{"formula": "Ag2GaGeSe4", "sg": "I-4", "xc": "r²SCAN+rVV10", "formation energy [eV/atom]": -0.28}
{"formula": "Ag2CaGeSe4", "sg": "I222", "xc": "r²SCAN with spin–orbit coupling", "remark": "The undoped crystal's own electrons and holes change the coefficient by 10 μV/K or more up to 10¹⁸ per cm³ at 300 K, up to 10¹⁹ at 600 K and up to 10¹⁹ at 900 K, and the second set's often at heavier doping and lower temperature too. Those values hang on the gap, and on giving electrons and holes the same relaxation time. r2SCAN usually makes a gap too narrow. HSE06 gives these bands a gap of 0.63 eV", "undoped conductivity over relaxation time (c, 300 K) [×10¹⁸ per Ω m s]": 0.034, "undoped conductivity over relaxation time (c, 600 K) [×10¹⁸ per Ω m s]": 0.62, "undoped conductivity over relaxation time (c, 900 K) [×10¹⁸ per Ω m s]": 2.1}
{"formula": "P-3m1 La2O2S(0001) covered by P-3m1 HfS2(0001)", "xc": "r²SCAN+rVV10", "work of separation [J/m²]": 0.362, "shortest distance across [Å]": 3.02, "interface dipole [eV]": 0.390}
{"formula": "PtTa3Hf2", "sg": "R-3m", "case": "on the lattice of Hf2V3Pt", "xc": "DFT (PBEsol)", "density of states within about 0.2 eV of the Fermi level [states/eV per atom]": 0.579}
{"formula": "Au2CaSrSb2", "sg": "P-3m1", "xc": "r²SCAN+rVV10", "interband ε2 (0.5 eV)": 11, "interband ε2 (0.75 eV)": 9.0, "interband ε2 (1 eV)": 7.3, "interband ε2 (1.25 eV)": 6.2, "interband ε2 (1.5 eV)": 6.9, "interband ε2 (2 eV)": 21}
{"formula": "Ga4Zn2La", "sg": "Cmmm", "xc": "r2SCAN meta-GGA", "volume [Å³/atom]": 19.1}
{"formula": "ScCsS2", "sg": "R-3m", "xc": "r²SCAN+rVV10", "bulk modulus [GPa]": 53}
{"formula": "Ba2IrGa7", "sg": "P-4m2", "xc": "r2SCAN meta-GGA", "resistivity times mean free path along worst axis [×10⁻¹⁶ Ω m²]": 36.9}
{"formula": "Nd2CuO4", "sg": "Cmce", "xc": "HSE06 hybrid DFT", "remark": "4f moments left out", "sizes of the largest moments within atomic spheres (Cu) [μB]": 0.69, "experiment": "Nd2CuO4 (tetragonal): ordered moment 0.46 μB (for Cu, well below Neel temperature, neutron scattering)"}
{"formula": "CsMoOBr2F3", "sg": "C2/m", "case": "(021) surface", "xc": "r²SCAN+rVV10", "surface energy [J/m2]": 0.12}
{"formula": "WTaNaO6", "sg": "P3", "xc": "r²SCANh", "net magnetic moment [μB/atom]": 0.00}
{"formula": "PuHgTlBr6", "sg": "P-31c", "xc": "r²SCAN+U", "site moments (Pu) [μB]": 4.81}